According to r2SCAN+rVV10 with HSE06 band edges, the 2D heterostructure SrFI/phosphorene has an electron barrier from phosphorene into SrFI of 2.03 eV.

According to DFT-PBEsol, Sc3FeO [Pm-3m] ((111)-plane biaxial strain: -1%) has a lowest optical-branch frequency at the BZ center (negative for an imaginary mode) of 111.8 cm-1.

According to r2SCAN+rVV10, ZnC [P-3m1] has a wavelength of the dip in reflectivity of 540 nm and a reflectivity at the dip wavelength of 22 %.

According to DFT-r2SCAN, Rh2CuSb [I4/mmm] has a main component Vzz of the EFG tensor at Rh of 3.20 ×10²¹ V/m², an EFG asymmetry parameter η at the Rh site of 0.00, a main component Vzz of the EFG tensor at Cu of -1.53 ×10²¹ V/m², an EFG asymmetry parameter η at the Cu site of 0.00, a Cu quadrupolar coupling constant CQ (absolute value) of 8.15 MHz and a highest Cu NQR frequency of 4.08 MHz.

According to r2SCAN+U, the (100) surface of beta-Sr2CrO4 [Pna21] (ending in O over Sr (out of SrO) and SrO, from the bulk band edges) has a surface electron affinity (EA) of 1.20 eV.

According to r2SCAN+rVV10, C5H12Br3Cu2N [P-1] has a modulus of elasticity in shear of 6.4 GPa, an E of 16.8 GPa, a negative ratio of transverse to axial strain of 0.32, a density of 2.93 g/cm3, a bulk modulus (K) of 14.9 GPa and an A^U of 0.98.

According to DFT-r2SCAN, a neutral vacancy on the Si sublattice in lutetium disilicate [P4_32_12] has a net moment change per monovacancy (ΔM_vac) of 0.00 Bohr magnetons.

At the DFT-HSE06 level, SrCa2F6 [I4/mmm] shows a calculated E_gap of 9.16 eV.

At the DFT-r2SCAN level, Nb2Ir5Al [Pmmm] shows a density of 16.26 g/cm3, a mean nearest-neighbor separation of 2.723 Å, a unit-cell parameter a of 3.779 Å, a b lattice parameter of 3.966 Å, a cell parameter along the c axis of 8.001 Å and a mean bond length between the Ir site and its 12 nearest neighbours of 2.765 Å.

At the DFT-r2SCAN level, ScTl [P4/mmm] shows an interband contribution to ε2 at 0.5 eV of 42, an interband contribution to ε2 at 0.75 eV of 28, an interband contribution to ε2 at 1 eV of 27, an interband contribution to ε2 at 1.25 eV of 18, an interband contribution to ε2 at 1.5 eV of 19 and an interband contribution to ε2 at 2 eV of 21.

At the r2SCAN+rVV10 level, BaCdSb2 [I4/mmm] shows a bulk elastic modulus of 40 GPa.

According to r2SCAN+rVV10, Ge3Si [P-4m2] has a modulus of elasticity in shear of 60 GPa and an E of 143 GPa.

According to DFT-r2SCAN, a neutral Ag vacancy in Cu7Ag [Fm-3m] (Ag-rich) has a ΔEf of 0.70 eV.

According to DFT-r2SCAN, a neutral La vacancy in LaYPd2Ga2 [P-3m1] (La-rich) has an energy of formation with atoms fixed at their unrelaxed positions of 3.98 eV and a Δμ_tot of 0.0 Bohr magnetons.

According to DFT-r2SCAN, BaPdIn3 [Cmcm] has a calculated E_gap of 0.00 eV.

At the DFT-r2SCAN level, Zr4CuP [P4/mcc] shows a per-axis rms displacement of Zr atoms from equilibrium at 0 K of 0.037 Å, a per-axis rms displacement of Cu atoms from equilibrium at 0 K of 0.043 Å and a per-axis rms displacement of P atoms from equilibrium at 0 K of 0.049 Å.